Calculations on Sr2AgNpS5 (Cmc21) with r2SCAN yield a sizes of spin moments (with spin-orbit coupling, Np) of 2.24 μB. Calculations on Sc7SiS5 (Cmcm) with r2SCAN yield an absorption of a small sphere in water (400 to 700 nm) of 32 μm²/μm³ and an absorption of a small sphere in water (700 to 1350 nm) of 8.5 μm²/μm³. Calculations on C2H10GaN (C2/c) with r2SCAN+rVV10 yield a nearest neighbours (N–H) of 1.02 Å, a nearest neighbours (H–C) of 1.09 Å and a nearest neighbours (H–Ga) of 1.56 Å. With r2SCAN+rVV10, we obtain for Sc5Sb4Te (I4/m) a highest mode slope of 6.0 cm-1/GPa, a highest mode Gruneisen parameter of 1.95, a least Gruneisen parameter of modes from 50 cm-1 of -0.2 and a bulk modulus of 72 GPa. With PBEsol, we obtain for Ti4Ir2Si3Ge (Cm) an energy of formation of -0.90 eV/atom. Calculations on Ni14ZnAl (Amm2) with r2SCAN yield a plasma frequency of 4.94 eV, a rms Fermi velocity of 3.18 ×10⁵ m/s, a resistivity times mean free path of 8.53 ×10⁻¹⁶ Ω m², a lowest plasma frequency of 4.53 eV, a highest plasma frequency of 5.32 eV and a resistivity times mean free path along best axis of 6.57 ×10⁻¹⁶ Ω m². With r2SCAN, we obtain for ordered Ba1.5Ca0.5Si (Ibam) a field gradient Vzz (Ca) of -0.61 ×10²¹ V/m², a field gradient's asymmetry (Ca) of 0.41, a quadrupole coupling size (Ca) of 0.603 MHz, a highest NQR line (Ca) of 0.127 MHz, a field gradient Vzz (Si) of 0.80 ×10²¹ V/m² and a field gradient's asymmetry (Si) of 0.44. With HISS+SOC, we obtain for Na2LiAlI4 (I4/mmm) a lowest optical phonon at the zone centre (negative if imaginary) of -91.32 cm⁻¹.